Calculated properties

crystal; space group; system; functional; DMFT band gap in the paramagnetic phase [eV]; maximum persistent local magnetic moment along one axis in the paramagnetic state (DMFT) [Bohr magnetons]; largest DMFT instantaneous local moment m_inst along the spin quantisation axis [Bohr magnetons]
monoclinic CrMnTeO6; Pc, No. 7; double counting: following, kelvin: 600; PBEsol+DMFT at 600 K, paramagnetic; 1.3; 3.9; 3.95
trigonal MoTiCl6; P312, No. 149; double counting: following, kelvin: 600; PBEsol+DMFT at 600 K, paramagnetic; 0.8; 2.8; 3.00
trigonal NbMnBr6; P312, No. 149; double counting: following, kelvin: 600; PBEsol+DMFT at 600 K, paramagnetic; 0.0; 4.8; 4.84
monoclinic CrLi2O3; C2/c, No. 15; double counting: following, kelvin: 600; PBEsol+DMFT at 600 K, paramagnetic; 1.2; 1.9; 2.31
Sr2FeSnO6; I4/m; double counting: following, kelvin: 600; PBEsol+DMFT at 600 K, paramagnetic; 0.5; 3.9; 3.98
monoclinic TcNiLa2O6; P21/c, No. 14; double counting: following, kelvin: 600; PBEsol+DMFT at 600 K, paramagnetic; 2.0; 2.6; 2.87
monoclinic NaNiO2 (sodium nickel oxide); P21/c, No. 14; double counting: following, kelvin: 600; PBEsol+DMFT at 600 K, paramagnetic; 0.0; 1.0; 1.38
monoclinic CaCr2O4 (calcium chromite); P21/m, No. 11; double counting: following, kelvin: 600; PBEsol+DMFT at 600 K, paramagnetic; 2.5; 2.9; 3.05
tetragonal VSr2O3Cl; P4/nmm, No. 129; double counting: following, kelvin: 600; PBEsol+DMFT at 600 K, paramagnetic; 0.8; 1.9; 2.14
La2NiGaO6; C2/m; double counting: following, kelvin: 600; PBEsol+DMFT at 600 K, paramagnetic; 0.0; 1.0; 1.36
tetragonal RuCrSr2O6; I4/m, No. 87; double counting: following, kelvin: 600; PBEsol+DMFT at 600 K, paramagnetic; 1.1; 2.8; 3.02
orthorhombic MoFeMgO4; Imma, No. 74; double counting: following, kelvin: 600; PBEsol+DMFT at 600 K, paramagnetic; 1.0; 4.8; 4.78
cubic RuAg2O4; Fd-3m, No. 227; double counting: following, kelvin: 600; PBEsol+DMFT at 600 K, paramagnetic; 0.0; 0.7; 1.73
trigonal CoBaO2; P3121, No. 152; double counting: following, kelvin: 600; PBEsol+DMFT at 600 K, paramagnetic; 2.9; 2.8; 2.85
rhombohedral MnHfB2O6; R-3, No. 148; double counting: following, kelvin: 600; PBEsol+DMFT at 600 K, paramagnetic; 4.8; 4.9; 4.89
rhombohedral In4MnCdS8; R3m, No. 160; double counting: following, kelvin: 600; PBEsol+DMFT at 600 K, paramagnetic; 0.5; 4.7; 4.77